BaAgIn2Ge (space group #44) / PET-OMat-S (machine-learned potential) / volume of the unit cell (10 atoms) 272.1 Å³
SnGe (space group #216) / PET-OMAD-S (machine-learned potential) / unit cell volume 228.1 Å³ / number of formula units Z 4 / volume per atom 28.51 Å³
ordered K0.5Rb0.5Au (space group #123) / r2SCAN+D3(BJ) / conventional cell volume (4 atoms) 123.6 Å³
Na3HgF6 (space group #146) / HSE / volume of the unit cell (hexagonal axes) 440.3 Å³ / number of formula units Z 3
SnS (space group #87) / r2SCAN+rVV10 / conventional cell volume 466.7 Å³ / number of atoms in the cell 16 / volume per atom 29.17 Å³
MoRuRhSi (space group #139) / r²SCAN / unit cell volume (16 atoms) 215.0 Å³
Nb (space group #227) / r²SCAN / unit cell volume 450.2 Å³ / number of atoms in the cell 24
MgZnCd4S2Se4 (space group #8) / HSE / unit cell volume (24 atoms) 630.5 Å³ / volume per atom 26.27 Å³
NaVO2F2 (space group P21) / GGA-PBE / cell volume V 162.4 Å³ / number of formula units Z 2
SrLaFeSnO6 (space group #7) / r2SCAN+U / conventional cell volume 256.0 Å³ / number of atoms in the cell 20
LaScCu2 (space group P4/mmm) / HSE / unit cell volume 83.12 Å³ / number of formula units Z 1
GaAl5N5Sb (space group #156) / r²SCAN / cell volume V (12 atoms) 158.4 Å³
MoSSe (space group #186) / optB88-vdW / cell volume (6 atoms) 119.3 Å³ / volume per atom 19.89 Å³
fcc Ca (space group #225) / SCAN / unit-cell volume (4 atoms) 169.9 Å³
Ti2NiRuSb2 (space group #122) / GGA-PBE / volume of the unit cell (24 atoms) 442.8 Å³ / volume per atom 18.45 Å³
Na2LaRuO6 (space group #225) / SCAN / cell volume V 591.8 Å³ / number of formula units Z 4 / volume per atom 14.79 Å³
MnFe3 (space group #123) / r²SCAN (remark: doubtful) / unit cell volume 50.21 Å³ / number of atoms in the cell 4
Sn4TeS3 (space group #6) / r²SCAN / conventional cell volume 222.8 Å³ / number of formula units Z 1
Ti2WCo3Al3 (space group #38) / PET-OMat-S (machine-learned potential) / volume of the conventional unit cell 251.5 Å³ / number of formula units Z 2 / volume per atom 13.97 Å³
MgHgZn2Se4 (space group I-4) / GGA-PBEsol / unit cell volume (16 atoms) 395.9 Å³
Rb2ThBr6 (space group P21/c) / r2SCAN+rVV10 / unit-cell volume 670.0 Å³ / number of formula units Z 2
Ba4Zn3AgGe4 (space group I-42m) / HSE / unit cell volume 653.8 Å³ / number of formula units Z 2
L10 VIr (space group #123) / GGA-PBEsol / unit cell volume 27.00 Å³ / number of atoms in the cell 2
TbTe2 (space group #129) / GGA-PBEsol / volume of the unit cell (6 atoms) 169.1 Å³